compound & symmetry & system & theory & remark & E$_f$ [eV] \\
\hline
GaPt$_9$Hf$_2$ & P4/mmm, tetragonal & neutral Ga$_\text{Pt}$ defect (site 2 of 4), relative to the pure elements, supercell of 24 atoms & DFT-HSE06 & doubtful: it includes the strain energy of another functional's geometry & 1.01 \\
Ni$_4$HfMg & F$\bar{4}$3m, cubic & neutral V$_\text{Mg}$ defect, relative to the pure elements, supercell of 24 atoms & DFT-PBEsol & - & 1.83 \\
Nb$_2$ZrSnS$_8$ & P3m1, trigonal & neutral S$_\text{Sn}$ defect, relative to the pure elements, supercell of 48 atoms & r²SCAN+D3(BJ) & - & 3.03 \\
NbPbO$_3$ & Pm$\bar{3}$m, cubic & neutral V$_\text{Nb}$ defect, relative to the pure elements, supercell of 40 atoms & DFT-r2SCAN & - & 1.52 \\
KGeH3 & Pmn21 & neutral K vacancy, 40-atom cell, from the pure elements & PET-OMat-S (machine-learned potential) & - & 1.76 \\
SnZn$_2$Se$_4$ & I$\bar{4}$2m, tetragonal & neutral V$_\text{Sn}$ defect, relative to the pure elements, supercell of 35 atoms & DFT-HSE06 & - & 2.53 \\
Ni$_5$Si$_2$ & Cccm, orthorhombic & neutral V$_\text{Ni}$ defect (13-fold site), Si-rich limit, 28-atom supercell & DFT-PBEsol & doubtful: it relaxed to a cell whose proportions differ from the given one's by over 8% & 0.69 \\
Ag$_2$B$_2$SeS$_3$ & C2, monoclinic & neutral V$_\text{S}$ defect, S-rich chemical potential, lattice site 4c, frac. coords. [0.26, 0.22, 0.35] & DFT-r2SCAN & ends as Ag on S's site beside a vacancy of Ag & 2.38 \\
HfTi$_3$CN$_3$ & Pm$\bar{3}$m, cubic & neutral N$_\text{i}$ defect, relative to the pure elements, supercell of 32 atoms & SevenNet-0 (machine-learned potential) & - & 1.45 \\
Al$_3$AgTi$_2$ & R$\bar{3}$m, rhombohedral & neutral V$_\text{Al}$ defect, relative to the pure elements, supercell of 24 atoms & DFT-r2SCAN & doubtful & 1.82 \\
GaIn$_7$Te$_2$Se$_6$ & Pm, monoclinic & neutral V$_\text{In}$ defect (site 2 of 7), relative to the pure elements, supercell of 32 atoms & BEEF-vdW & doubtful: it includes the strain energy of another functional's geometry & 1.87 \\
Bi$_3$Ga$_3$Zr$_{10}$ & P$\bar{6}$2m, hexagonal & neutral V$_\text{Zr}$ defect (next to 2 Bi, 3 Ga and 10 Zr), relative to the pure elements, supercell of 32 atoms & DFT-r2SCAN & - & 3.05 \\
Ni$_{31}$Si$_{12}$ & P321, trigonal & neutral V$_\text{Ni}$ defect (site 8 of 8), Si-rich limit, 43-atom supercell & DFT-HSE06 & doubtful: it includes the strain energy of another functional's geometry & 0.43 \\
VPO$_5$ & - & neutral vanadium antisite on the P site in a sheet, relative to the pure elements, supercell of 28 atoms & r²SCAN+D3(BJ) & - & 0.14 \\
SnMgAg$_2$S$_4$ & P$\bar{4}$2m, tetragonal & neutral V$_\text{S}$ defect, S-rich growth conditions & DFT-r2SCAN & - & 1.87 \\
Ba$_4$As$_2$ClI & P2/m, monoclinic & neutral V$_\text{Cl}$ defect, relative to the pure elements, supercell of 32 atoms & DFT-r2SCAN & - & 4.67 \\
Ir$_4$Y$_2$Ge$_3$Si & P$\bar{4}$m2, tetragonal & neutral V$_\text{Y}$ defect, relative to the pure elements, supercell of 40 atoms & DFT-r2SCAN & - & 4.60 \\
PdPt$_{14}$Ru & P4/mmm, tetragonal & neutral V$_\text{Pt}$ defect (site 2 of 5), relative to the pure elements, supercell of 32 atoms & DFT-PBEsol & - & 1.23 \\
NbMo3 & P4/mmm & neutral Mo vacancy (next to 8 Mo), 32-atom cell, Nb-rich & PET-OMat-S (machine-learned potential) & - & 3.81 \\
InTeO$_3$F & P2$_1$/c, monoclinic & neutral V$_\text{Te}$ defect, Te-rich growth conditions & r²SCAN+rVV10 & - & 6.96 \\
Mo$_2$Nb$_5$Ti$_5$ & C2/m, monoclinic & neutral V$_\text{Ti}$ defect (next to 6 Mo, 6 Nb and 2 Ti), relative to the pure elements, supercell of 36 atoms & DFT-PBEsol & - & 3.00 \\
Sr2Rh5Ge4 & Fmmm & neutral Rh vacancy (site 3 of 3), 33-atom cell, from the pure elements & DFT-HSE06 & doubtful: it includes the strain energy of another functional's geometry & 1.93 \\
AlLuTe$_3$ & Cmc2$_1$, orthorhombic & neutral V$_\text{Te}$ defect, Te-rich growth conditions & HSE06+D3 & - & 3.25 \\
Y$_3$GeTe$_2$ & P$\bar{3}$m1, trigonal & neutral Te$_\text{Ge}$ defect, relative to the pure elements, supercell of 24 atoms & PET-OMAD-S (machine-learned potential) & - & -0.88 \\